[r²SCAN] PtCuS₂ (space group Pmna, orthorhombic): energy above hull (E_hull) = 34 meV/atom, crystal binding energy relative to isolated atoms = 4.26 eV atom⁻¹, D(E_F) = 0.30 per eV per atom, γ_band = 2.80 mJ/(mol K²), mass density = 7.33 g/cm³, formation energy with SOC = -0.370 eV atom⁻¹
[r2SCAN, harmonic, at constant volume] PdCd (space group P4/mmm): r2SCAN harmonic phonon heat capacity at 298 K = 48.4 J/(mol K)
[r²SCAN] VCa₃N₃ (space group Cmcm, orthorhombic): S_vib(50 K) = 5.6 J/(mol K), S_vib(100 K) = 31.5 J/(mol K), S_vib(200 K) = 93.8 J/(mol K), S_vib(298 K) = 145.6 J/(mol K), S_vib(600 K) = 253.4 J/(mol K), S_vib(1000 K) = 338.8 J/(mol K)
[PBEsol+DMFT] Ni₅Ge(100) slab (space group Cmmm, orthorhombic), 3.5 Å film: γ = 75.24 mJ/(mol K²)
[r²SCAN] Sc4Ag2ZnGa (space group R-3m): energy above hull (E_hull) = 18 meV/atom, crystal binding energy relative to isolated atoms = 3.68 eV atom⁻¹, D(E_F) = 0.64 per eV per atom, γ_band = 12.16 mJ/(mol K²), mass density = 5.69 g/cm³
[PBEsol+DMFT] Al₄PtCoRh₂ (space group R-3m, rhombohedral), -2% biaxial strain in the (0001) plane: γ = 27.240 mJ/(mol K²)
[r²SCAN] AlZn₁₂Ag₃ (space group P4/mmm, tetragonal): energy above hull (E_hull) = 52 meV/atom, crystal binding energy relative to isolated atoms = 1.85 eV atom⁻¹, D(E_F) = 0.30 per eV per atom, γ_band = 11.4 mJ/(mol K²), mass density = 7.94 g/cm³
[r2SCAN+U] Fe₅CuO₈ (space group F-43m, cubic): C_V at 50 K = 32 J/(mol K), C_V at 100 K = 101 J/(mol K), C_V at 200 K = 216 J/(mol K), C_V at 298 K = 274 J/(mol K), C_V at 600 K = 328 J/(mol K), C_V at 1000 K = 342 J/(mol K)
[r²SCAN] Pd₄La₂Sb₃P (space group P-4m2, tetragonal): energy above hull (E_hull) = 46 meV/atom, crystal binding energy relative to isolated atoms = 4.48 eV atom⁻¹, D(E_F) = 0.33 per eV per atom, γ_band = 7.7 mJ/(mol K²), mass density = 8.36 g/cm³, formation energy with SOC = -0.949 eV atom⁻¹
[r²SCAN] Zn₂Au₂Ca (space group I4/mmm, tetragonal): energy above hull (E_hull) = 62 meV/atom, crystal binding energy relative to isolated atoms = 2.86 eV atom⁻¹, D(E_F) = 0.32 per eV per atom, γ_band = 3.80 mJ/(mol K²), mass density = 9.33 g/cm³, formation energy with SOC = -0.490 eV atom⁻¹
[r2SCAN+rVV10] a-Ge₀.₂₃As₀.₂₈Se₀.₃₂S₀.₁₇ (remark: a learned potential made the glass): vibrational entropy (300 K) = 4.46 k_B per atom, zero point energy E_ZP = 31.7 meV/atom
[r²SCAN] NbRhCu (space group I4mm): energy above hull (E_hull) = 52 meV/atom, crystal binding energy relative to isolated atoms = 5.50 eV atom⁻¹, D(E_F) = 0.80 per eV per atom, γ_band = 5.64 mJ/(mol K²), mass density = 9.80 g/cm³
[r²SCAN] omega-zirconium (Zr): S_vib(50 K) = 3.9 J/(mol K), S_vib(100 K) = 13.6 J/(mol K), S_vib(200 K) = 28.2 J/(mol K), S_vib(298 K) = 37.6 J/(mol K), S_vib(600 K) = 54.7 J/(mol K), S_vib(1000 K) = 67.4 J/(mol K); vs expt.: Zr (II): standard entropy = 9.18 cal/(mol K) (298 K)
[r²SCAN] SrMg₃C₄O₁₂ (space group R32, rhombohedral): S_vib(50 K) = 16 J/(mol K), S_vib(100 K) = 70 J/(mol K), S_vib(200 K) = 198 J/(mol K), S_vib(298 K) = 306 J/(mol K), S_vib(600 K) = 558 J/(mol K), S_vib(1000 K) = 782 J/(mol K)
[PBEsol+DMFT] Co₂AsTe₂ (space group P6₃/mmc, hexagonal), two-dimensional crystal, 2 layers: γ = 7.225 mJ/(mol K²)
[PBEsol+DMFT] CuNiAs (space group P4/nmm, tetragonal), on the lattice of NiZnAs: γ = 5.577 mJ/(mol K²)
[r²SCAN] PdFe₂V (space group P4/mmm, tetragonal): energy above hull (E_hull) = 64 meV/atom, crystal binding energy relative to isolated atoms = 4.64 eV atom⁻¹, D(E_F) = 0.56 per eV per atom, γ_band = 5.24 mJ/(mol K²), mass density = 8.51 g/cm³
[PET-OMAD-S (machine-learned potential)] BiCo (space group P6₃/mmc, hexagonal): entropy S at T = 298.15 K = 76.20 J/(mol K)
[r²SCAN] Pd₄SrO₈ (space group R-3m, rhombohedral): S_vib(50 K) = 20 J/(mol K), S_vib(100 K) = 62 J/(mol K), S_vib(200 K) = 159 J/(mol K), S_vib(298 K) = 247 J/(mol K), S_vib(600 K) = 442 J/(mol K), S_vib(1000 K) = 601 J/(mol K)
[r2SCAN+rVV10] La2SbTe (space group P4/mmm): energy above hull (E_hull) = 0.0 meV/atom, crystal binding energy relative to isolated atoms = 5.16 eV atom⁻¹, D(E_F) = 0.41 per eV per atom, γ_band = 3.88 mJ/(mol K²), mass density = 6.40 g/cm³, formation energy with SOC = -1.719 eV atom⁻¹
[r²SCAN] Os₂GdPrP₂O₂ (space group P4mm, tetragonal) (remark: 4f levels left out): energy above hull (E_hull) = 1 meV/atom, D(E_F) = 0.19 per eV per atom, γ_band = 3.52 mJ/(mol K²), mass density = 9.66 g/cm³, total magnetic moment without the Pr 4f contribution = 0.00 μB per formula unit
[r²SCAN] Cd₂HgS₂Se (space group Imm2, orthorhombic): lowest zone-center optical phonon frequency (negative if imaginary) = 24.39 cm-1, average linear thermal expansion coefficient at 300 K = 1.917 ×10⁻⁶ K⁻¹, macroscopic Grüneisen parameter at 300 K = 0.224, C_p(300 K) = 141.60 J/(mol K), entropy S at T = 298.15 K = 250.38 J/(mol K)
[r²SCAN] Ag2GeSbS4 (space group Pmn21): energy above hull (E_hull) = 118 meV/atom, crystal binding energy relative to isolated atoms = 3.17 eV atom⁻¹, D(E_F) = 0.15 per eV per atom, γ_band = 2.88 mJ/(mol K²), mass density = 4.70 g/cm³, formation energy with SOC = -0.169 eV atom⁻¹
[r²SCAN] Sn₂Nb₅Ti (space group P-4m2, tetragonal): energy above hull (E_hull) = 23 meV/atom, crystal binding energy relative to isolated atoms = 5.66 eV atom⁻¹, D(E_F) = 1.31 per eV per atom, γ_band = 24.64 mJ/(mol K²), mass density = 8.39 g/cm³, formation energy with SOC = -0.237 eV atom⁻¹
[r²SCAN] Pt₂Ge₅ (space group C2/c, monoclinic): energy above hull (E_hull) = 113 meV/atom, crystal binding energy relative to isolated atoms = 4.57 eV atom⁻¹, D(E_F) = 0.22 per eV per atom, γ_band = 3.64 mJ/(mol K²), mass density = 10.06 g/cm³, formation energy with SOC = -0.170 eV atom⁻¹
[r²SCAN] ordered Ba₀.₈Ca₀.₂F₂ (space group I4/m, tetragonal): S_vib(50 K) = 7.8 J/(mol K), S_vib(100 K) = 27.9 J/(mol K), S_vib(200 K) = 65.1 J/(mol K), S_vib(298 K) = 91.5 J/(mol K), S_vib(600 K) = 141.6 J/(mol K), S_vib(1000 K) = 179.4 J/(mol K)
[r²SCAN] AlCo₆Mn₅ (space group Cmmm, orthorhombic): energy above hull (E_hull) = 50 meV/atom, crystal binding energy relative to isolated atoms = 4.20 eV atom⁻¹, D(E_F) = 0.58 per eV per atom, γ_band = 16.3 mJ/(mol K²), mass density = 7.95 g/cm³
[r²SCAN] L11 PtPd: energy above hull (E_hull) = 0.0 meV/atom, crystal binding energy relative to isolated atoms = 4.93 eV atom⁻¹, D(E_F) = 1.80 per eV per atom, γ_band = 8.50 mJ/(mol K²), mass density = 16.62 g/cm³, formation energy with SOC = -0.044 eV atom⁻¹
[r²SCAN] Ga₃Ca₂ (space group Fdd2, orthorhombic): energy above hull (E_hull) = 55 meV/atom, crystal binding energy relative to isolated atoms = 3.06 eV atom⁻¹, D(E_F) = 0.36 per eV per atom, γ_band = 4.25 mJ/(mol K²), mass density = 4.22 g/cm³
[r²SCAN] Na₂AlO₄H₄Cl (space group P4/nmm, tetragonal): S_vib(50 K) = 16 J/(mol K), S_vib(100 K) = 61 J/(mol K), S_vib(200 K) = 149 J/(mol K), S_vib(298 K) = 218 J/(mol K), S_vib(600 K) = 371 J/(mol K), S_vib(1000 K) = 499 J/(mol K)
[r²SCAN] GaAuPdZr (space group F-43m, cubic): energy above hull (E_hull) = 109 meV/atom, crystal binding energy relative to isolated atoms = 4.62 eV atom⁻¹, D(E_F) = 0.39 per eV per atom, γ_band = 3.64 mJ/(mol K²), mass density = 11.16 g/cm³, formation energy with SOC = -0.622 eV atom⁻¹
[r²SCAN] Sn₂InRh₃Y₃ (space group Amm2, orthorhombic): energy above hull (E_hull) = 6 meV/atom, crystal binding energy relative to isolated atoms = 5.09 eV atom⁻¹, D(E_F) = 0.74 per eV per atom, γ_band = 15.66 mJ/(mol K²), mass density = 8.14 g/cm³, formation energy with SOC = -0.907 eV atom⁻¹